Calculated properties

When Ag<sub>3</sub>CrO<sub>4</sub>Cl (space group P4/nmm, No. 129) is calculated with r2SCAN, the average QTAIM charge of Ag is 0.74 e, the average QTAIM charge of Cr is 2.16 e, the average QTAIM charge of Cl is -0.58 e and the average QTAIM charge of O is -0.95 e.
We ran r²SCAN+rVV10 on the (10-1) surface of CF4 (space group C2/c) (another cut) and found that its surface formation energy is 0.12 J/m².
When SrCaRh<sub>2</sub>In<sub>4</sub> (space group Amm2, No. 38) is calculated with r2SCAN, the minimum Rh–In interatomic distance is 2.75 angstrom, the minimum Ca–Rh interatomic distance is 2.94 angstrom and the minimum Sr–Rh interatomic distance is 2.95 angstrom.
When the Li-N pair (Li<sub>Zn</sub>–N<sub>O</sub>) in IGZO (space group P2/m, No. 10) (ordered alloy) is calculated with PBE0 (remark: the host may rearrange around Li_Zn–N_O(+6); Li_Zn–N_O(+6) may not be converged; Li_Zn–N_O(+4) has rearranged away from the named sites; Li_Zn–N_O(+4) may not be converged), the (6+/4+) defect level above the top of the valence band is 0.68 eV.
When CuSiSbS (space group R3m, No. 160) is calculated with PBEsol, the imaginary refractive index (193 nm) is 2.168.
We ran PET-MAD-S 1.6 (machine-learned potential) on AuZn<sub>8</sub> (space group I4/mmm, No. 139) and found that its G<sub>VRH</sub> is 13.53 GPa, its Hill Young's modulus E<sub>H</sub> is 38.54 GPa, its elastic tensor component C<sub>11</sub> is 104.1 GPa, its elastic tensor component C<sub>12</sub> is 83.38 GPa, its elastic tensor component C<sub>13</sub> is 68.73 GPa and its elastic tensor component C<sub>33</sub> is 116.5 GPa.
We ran HSE06 on a vacancy on the Ag sublattice (V<sub>Ag</sub>) in Ag<sub>3</sub>AuSeS (space group I2<sub>1</sub>3, No. 199) (at (0.86, 0, 0.25) on the 12b Wyckoff position) and found that its (0/−) defect level above the top of the valence band is 0.03 eV and its (0/−) defect level below the bottom of the conduction band is 0.97 eV.
When holes in AgRhSe2 (space group R-3m) is calculated with HSE06 with spin–orbit coupling, the Seebeck coefficient (1e+18 cm⁻³ doping, 300 K) is 496 μV/K, the Seebeck coefficient (1e+19 cm⁻³ doping, 300 K) is 301 μV/K, the Seebeck coefficient (1e+20 cm⁻³ doping, 300 K) is 132 μV/K and the Seebeck coefficient (1e+21 cm⁻³ doping, 300 K) is 47 μV/K.